Computed values

r2SCAN+rVV10 predicts that CsSrP [P4/nmm] has a volume of the unit cell of 228.9 Å³, a number of formula units Z of 2 and a volume per atom of 38.15 Å³. DFT-LDA predicts that trigonal BeHg₂STe₂ [P3m1, #156] has a unit-cell volume (6 atoms) of 159.6 Å³. PBE+D3(BJ) predicts that trigonal CdZnTe₂ [P3m1, #156] has a unit cell volume of 125.5 Å³ and a number of formula units Z of 1. DFT-LDA gives rhombohedral magnesium fluorotitanate [R-3, #148] a unit cell volume (hexagonal axes) of 301.3 Å³ and a number of formula units Z of 3. PET-MAD-S 1.6 (machine-learned potential) predicts that trigonal CdHgSTe [P3m1, #156] has a unit cell volume (4 atoms) of 121.2 Å³. DFT (PBEsol) gives rhombohedral Li₂HCl [R-3m, #166] a conventional cell volume (hexagonal axes, 12 atoms) of 152.4 Å³. rigid-ion Morse (force field) predicts that orthorhombic SnGe₂SiO₈ [Cmm2, #35] has a unit cell volume (24 atoms) of 233.6 Å³. HSE06 hybrid DFT predicts that monoclinic Hg₃In₃AsP₂Se₃ [Cm, #8] has a volume of the conventional unit cell (Z = 2) of 668.1 Å³. DFT (PBE) predicts that tetragonal Bi₂FeAlO₆ [P4/mmm, #123] has a volume of the conventional unit cell of 112.0 Å³ and a number of atoms in the cell of 10. r2SCAN meta-GGA gives Ca2SnSiTe6 [P-1] a volume of the conventional unit cell of 2734 Å³ and a number of formula units Z of 8. r2SCAN+D3(BJ) predicts that InAlO3 [R32] has a conventional cell volume (hexagonal axes, Z = 6) of 313.7 Å³. r2SCAN meta-GGA predicts that HfCo2Si2 [I4/mmm] has a cell volume of 130.7 Å³ and a number of formula units Z of 2.